Computed values

## Na2AlSi3O8(OH) [P-1]
r2SCAN results
quadrupole coupling size (H): 0.115 MHz
highest NQR line (H): 0.089 MHz

## EuUI6 [#15]
r2SCAN+rVV10 results
site moments (Eu): 6.73 μB
site moments (U): 2.26 μB

## LiAg2VO4 [#33]
r2SCAN results
energy of formation: -1.68 eV per atom

## Pd8AlTe2 [#12]
r2SCAN results
absorption of a small sphere in water (400 to 700 nm): 20 μm²/μm³
absorption of a small sphere in water (700 to 1350 nm): 5.5 μm²/μm³

## Zr2Pt2Au [P4/mbm]
r2SCAN results
reflectance (450 nm): 47 %
reflectance (550 nm): 44 %
reflectance (633 nm): 48 %
reflectance (650 nm): 50 %

## beryllium nitride [#51], NM calculation
r2SCAN results
density: 2.74 g/cm³
cohesive energy: 5.35 eV/atom
experimental value: Be3N2 (α, cubic, Ia-3): density 2.71 g/cm³ (theoretical)

## CaMg(O2)2 [#148], gap: G0W0
the Bethe-Salpeter equation (on r2SCAN's bands) results
binding energy of the lowest singlet exciton by the Bethe-Salpeter equation: 2.397 eV
height of the first bright exciton above the lowest singlet: 1646 meV
separation of the lowest singlet from the first that isn't dark: 17 meV
total oscillator strength of the first bright exciton: 0.40 per nm³
best-polarised oscillator strength of the first bright exciton: 0.6 per nm³
height of the lowest singlet exciton above the lowest triplet: 1093.5 meV

## GdZnPO [#166]
r2SCAN results
mean electron mass: 0.84 electron masses

## BaCaMg2Ga2 [P-3m1]
r2SCAN results
field gradient Vzz (Ba): -5.33 ×10²¹ V/m²
field gradient's asymmetry (Ba): 0.00
quadrupole coupling size (Ba): 30.4 MHz
highest NQR line (Ba): 15.2 MHz
field gradient Vzz (Ca): 0.61 ×10²¹ V/m²
field gradient's asymmetry (Ca): 0.00

## Cs2CeNp2Se6 [#12]
r2SCAN+rVV10 results
sizes of spin moments (with spin-orbit coupling, Ce): 0.70 μB
sizes of spin moments (with spin-orbit coupling, Np): 3.39 μB
net spin moment (with spin-orbit coupling): 7.73 μB per formula unit

## Pd2Pt3Ga2 [#12]
r2SCAN results
colour CIELAB (L*): 82
colour CIELAB (a*): 0.00
colour CIELAB (b*): 4
colour CIELAB (C*): 4

## Ni8Cu3ZnGa2Ge5 [P1]
r2SCAN results
shear modulus: 67 GPa
Young's modulus: 176 GPa

## Cs4KMg3F12 [#229]
r2SCAN results
Curie temperature: 30 K
mean field temperature: 38 K
Curie Weiss temperature: 38 K
magnon bandwidth: 387 meV

## Ti4Fe3Co2 [#164]
r2SCAN results
reflectance (450 nm): 52 %
reflectance (550 nm): 51 %
reflectance (633 nm): 51 %
reflectance (650 nm): 52 %

## V2PdSi2 [#71]
r2SCAN results
lowest optical phonon at the zone centre (negative if imaginary): 113.6 cm⁻¹

## BaSi2O2N2 [Pbcn], O vacancy
DD-RSH-CAM results
remark: further charges may be stable
transition level above valence band (+2/+1): 3.05 eV
transition level below conduction band (+2/+1): 2.74 eV
transition level above valence band (+1/0): 3.33 eV
transition level below conduction band (+1/0): 2.46 eV

## LaTa3O9 [#62], p-type conduction
HSE06 + SOC results
highest power factor over relaxation time (300 K): 6.9 ×10¹⁰ W/(m K² s)
highest power factor over relaxation time (600 K): 16 ×10¹⁰ W/(m K² s)
highest power factor over relaxation time (900 K): 21 ×10¹⁰ W/(m K² s)

## CaVO2 [#166]
GW (G₀W₀@r2SCAN) results
theoretical least direct gap: 2.91 eV
theoretical band gap with spin-orbit coupling: 2.87 eV
quasiparticle weight at valence top: 0.67
quasiparticle weight at conduction bottom: 0.79

## Mg4Zn2In [#166]
r2SCAN results
absorption of a small sphere in water (400 to 700 nm): 7.9 μm²/μm³
absorption of a small sphere in water (700 to 1350 nm): 2.3 μm²/μm³

## Mg6CuGa [#139]
r2SCAN results
volume: 19.7 Å³ per atom

## TaTiRu2 [#49], superlattice with a 2 + 2 repeat
PBEsol results
volume: 15.0 Å³ per atom

## Zn5Ga [#38]
r2SCAN results
field gradient Vzz (Ga): 6.96 ×10²¹ V/m²
field gradient's asymmetry (Ga): 0.45
quadrupole coupling size (Ga): 28.8 MHz
highest NQR line (Ga): 14.9 MHz

## Fd-3m Y2Ti2O7(100) on Ia-3 Lu2O3(100)
r2SCAN+rVV10 results
work of separation: 1.44 J/m²
shortest distance across: 1.88 Å
interface dipole: -0.0858 eV

## CaRuAl4 [#51]
r2SCAN results
volume: 18.6 Å³ per atom